Computed values

| formula | symmetry | case | functional | remark | result |
|---|---|---|---|---|---|
| Ga₃Al₃P₂Sb₄ | P3m1 | - | MACE-MPA-0 (machine-learned potential) | - | volume 27.0 Å³/atom |
| Zr₂MoRu | Fm3̄m | - | r2SCAN meta-GGA | - | electron-phonon coupling constant λ 0.519; electrons' mean free path at 300 K 5.881 nm |
| TaNbS₄ | Pm | - | HSE06 hybrid DFT | - | theoretical least direct gap 0.65 eV |
| Cs₂CuRuCl₆ | P3̄m1 | - | r²SCAN+rVV10 | - | electrons per atom (filled shells, Cs 5p) 6.0; band centre from the Fermi level (filled shells, Cs 5p) -7.98 eV; electrons per atom (filled shells, Cu 3d) 9.7; band centre from the Fermi level (filled shells, Cu 3d) -1.14 eV; electrons per atom (filled shells, Ru 4d) 6.7; band centre from the Fermi level (filled shells, Ru 4d) -2.54 eV |
| orthorhombic KAlO₂ | - | -0.8% biaxial strain in the (001) plane | HLE16 | doubtful | hole mass (harmonic mean over directions) 4.448 m_e |
| Rb₂SeCl₆ | Fm3̄m | - | r²SCAN and r²SCAN+rVV10 | - | electronic permittivity 3.51; ionic permittivity 3.62; refractive index 1.87; birefringence 0.000; reflectance below the gap 0.092; electronic polarisability 26.5 Å³ per formula unit |
| monoclinic Rb₂KInF₆ | - | - | r2SCAN meta-GGA | - | gap slope with pressure 82.5 meV/GPa; theoretical gap slope with log volume -3.08 eV; theoretical least direct gap slope with log volume -3.99 eV; hydrostatic bulk modulus 37.3 GPa |
| MgAuGa | P6̄2m | - | r2SCAN meta-GGA | - | field gradient Vzz (Mg) -0.46 ×10²¹ V/m²; field gradient's asymmetry (Mg) 0.00; quadrupole coupling size (Mg) 2.23 MHz; highest NQR line (Mg) 0.669 MHz; field gradient Vzz (Ga) 5.65 ×10²¹ V/m²; field gradient's asymmetry (Ga) 0.33 |
| Rb2TlAgCl6 | P21/c | - | r²SCAN+rVV10 | - | field gradient Vzz (Ag) 0.91 ×10²¹ V/m²; field gradient's asymmetry (Ag) 0.69 |
| C₁₀H₆N₂O₂ | P1̄ | - | r²SCAN+rVV10 | - | electron density of states mass 5.4 m_e; effective density of conduction states at 300 K 3.2e+20 per cm³; distance to the next conduction band 0.19 eV; hole mass 2.1 m_e; hole density of states mass 2.6 m_e; effective density of valence states at 300 K 1e+20 per cm³ |
| K₃CrH₇ | Fmm2 | - | r2SCAN meta-GGA | - | formation energy -0.24 eV/atom |
| Ge₃Te₂Se | Pmmn | - | r²SCAN+SOC | The undoped crystal's own electrons and holes change the coefficient by 10 μV/K or more up to 10¹⁹ per cm³ at 600 K and up to 10²⁰ at 900 K, and the second set's often at heavier doping and lower temperature too. Those values hang on the gap, and on giving electrons and holes the same relaxation time. r2SCAN usually makes a gap too narrow. HSE06 gives these bands a gap of 0.44 eV | undoped Seebeck coefficient with scattering by density of states (900 K) 155 μV/K |
| Ni2CoIr3S8 | R-3m | - | r2SCAN meta-GGA | - | magnetic moment 0.00 μB/atom |
| NaLaPd₂In₄ | Amm2 | - | r2SCAN meta-GGA | - | electrons per atom (filled shells, La 5d) 2.1; band centre from the Fermi level (filled shells, La 5d) -2.57 eV; electrons per atom (filled shells, La 4f) 0.2; band centre from the Fermi level (filled shells, La 4f) -1.82 eV; electrons per atom (filled shells, Pd 4d) 9.3; band centre from the Fermi level (filled shells, Pd 4d) -3.27 eV |
| ZrCoGe | P4/nmm | - | r2SCAN meta-GGA | - | resistivity times mean free path along worst axis 44.2 ×10⁻¹⁶ Ω m²; spin polarisation of current 31 % |
| BaGaAlSe₄ | P4/nbm | -0.75% biaxial strain in the (001) plane | rev-vdW-DF2 | - | energy relative to the unstrained cell 0.619 meV/atom; mean in-plane stress, positive in tension -0.454 GPa |